Simulation summary

Task: estimate the r2SCAN+rVV10 result for the orthorhombic Bi2O2S(021)/rhombohedral Ba2PCl(01-12) interface, fit 2.
Answer: work of separation (WoS) 0.731 J/m2, smallest cross-interface atomic separation 2.53 Å and interface dipole barrier 1.77 eV

Q: What does PBEsol give for trigonal MoTa2Si2C5 (P3m1, #156)?
A: The a-axis lattice constant is 3.194 Å, the c-axis lattice parameter is 27.68 Å, the crystal density is 7.798 g cm⁻³ and the average nearest-neighbor distance ⟨dNN⟩ is 1.966 Å.

Task: estimate the r2SCAN with HSE06 band edges result for Mg on Al's site in Ag2Al2SeS3 (C2) (in the growth that favours it most).
Answer: midgap formation energy 0.39 eV

Q: What does r2SCAN+U give for columbite-type V2NiO6 (at 600 K)?
A: The κL is 3.4 W m⁻¹ K⁻¹, the lattice thermal conductivity κl in the absence of isotopic disorder is 3.4 W m⁻¹ K⁻¹, the lattice thermal conductivity at a grain size of 100 nm is 3.0 W m⁻¹ K⁻¹, the lattice thermal diffusivity (D_lat) is 0.88 mm²/s, the CV per unit volume is 3.83 MJ/(m³ K) and the heat-capacity-weighted anharmonic linewidth-to-frequency ratio in percent is 4.6.